Calculated properties

Within SevenNet-0 (machine-learned potential), copper cadmium indium selenide (CuCd2InSe4) (space group Cm, No. 8) is found to have a volume of the conventional unit cell of 443.3 Å³ and a number of formula units Z of 2.
cesium silver gold iodide (Cs6AgAu3I2) (space group C2, No. 5) was studied in r2SCAN meta-GGA, where its volume of the conventional unit cell (24 atoms) equals 1275 Å³ and its volume per atom equals 53.14 Å³.
Within r²SCAN+rVV10, lithium niobium chloride (LiNbCl6) (space group R-3, No. 148) is found to have a volume of the conventional unit cell (hexagonal axes, Z = 3) of 550.3 Å³ and a volume per atom of 22.93 Å³.
intermetallic Pt2Ag3 (space group R-3m, No. 166) was studied in r2SCAN meta-GGA, where its volume of the conventional unit cell (hexagonal axes) equals 242.9 Å³ and its number of atoms in the cell equals 15.